[SevenNet-l3i5+D3(BJ) (machine-learned potential)] Ca3N2 (calcium nitride) in P-3m1: unit-cell volume = 83.96 Å³, number of atoms in the cell = 5
[DFT (PBEsol)] PbSnAu2Cu2O4 in C2: unit-cell volume = 307.7 Å³, number of atoms in the cell = 20
[DFT (r2SCAN)] InSc3S6 in I41/amd: unit-cell volume (80 atoms) = 1842 Å³, volume per atom = 23.02 Å³
[DFT (r2SCAN)] MoN2H2 in I-42d: unit-cell volume = 210.2 Å³, number of formula units Z = 4
[DFT (PBEsol)] TaZr2Si2 in P4/mbm: unit-cell volume (Z = 2) = 172.2 Å³
[rVV10] SnGeS4 in P-3m1: unit-cell volume = 132.0 Å³, number of atoms in the cell = 6
[DFT (PBEsol)] ZrCdK2O4 in I-4: unit-cell volume = 297.2 Å³, number of formula units Z = 2
[DFT (r2SCAN)] NaF3 in R-3m: unit-cell volume (hexagonal axes) = 182.4 Å³, number of formula units Z = 3
[DFT (r2SCAN)] β-tin in I41/amd: unit-cell volume = 110.3 Å³, number of atoms in the cell = 4, volume per atom = 27.58 Å³
[DFT (PBE)] baddeleyite-type hafnia: unit-cell volume = 141.9 Å³, number of formula units Z = 4
[r2SCAN+rVV10] CrK3S4 in Fmm2: unit-cell volume (32 atoms) = 858.2 Å³, volume per atom = 26.82 Å³
[PET-MAD-S 1.6 (machine-learned potential)] ZrTiC2 in I41/amd: unit-cell volume = 188.2 Å³, number of formula units Z = 4
[DFT (r2SCAN)] NbHfLaO5 in P42/m: unit-cell volume (Z = 4) = 431.7 Å³
[r2SCAN+rVV10] SiS2 (silicon disulfide) in P21/c: unit-cell volume = 274.5 Å³, number of atoms in the cell = 12, volume per atom = 22.88 Å³
[DFT (r2SCAN)] Ga2AgPdSr in P4/nmm: unit-cell volume (10 atoms) = 209.7 Å³
[DFT (PBEsol)] Sr4O3F2 in C2/m: unit-cell volume (18 atoms) = 334.2 Å³